Computed values

[DFT (PBEsol)] NaRhF6 (space group Fm-3m) (remark: another spin order may be lower): total spin moment per formula unit = 2.0 μB
[DFT (PBEsol)] V3C2F (space group P-4m2) (remark: another spin order may be lower): magnetic moment per formula unit = 1.43 μB
[r2SCAN meta-GGA] Cu29Be3Ge4 (space group C2/m): total spin moment = 0.00 μB per formula unit
[r2SCAN+rVV10] Ag2NiO2 (space group C2/m) (remark: the magnetic order is undecided): magnetic moment = 0.00 μB per formula unit
[r2SCAN+rVV10] Rh3Te4 (space group R-3m): M_tot per f.u. = 0.00 Bohr magnetons
[DFT-LDA] FeMnS3 (space group P2_1/m) (remark: other calculations of this phase find no net moment): total spin moment = 2.94 μB/formula unit
[HSE06 hybrid DFT] Sr3Sc2O5Cl2 (space group I4/mmm): net magnetic moment = 0.00 μB per formula unit
[r2SCAN meta-GGA] ScBe2Ge2 (space group P-3m1): total spin moment = 0.00 μB/formula unit
[r2SCAN+D4] Cd3AsSe4I (space group P6_3mc): total magnetic moment = 0.00 μB per formula unit
[PBE+U] Ni2Zn2Nb2O9 (space group P-3c1): magnetic moment per formula unit = 0.00 μB
[HISS] FeRh2Te4 (space group P-1): magnetic moment = 0.00 μB/formula unit
[r2SCAN meta-GGA] Sr4CaPtCd2 (space group Fmmm): total magnetic moment = 0.07 μB per formula unit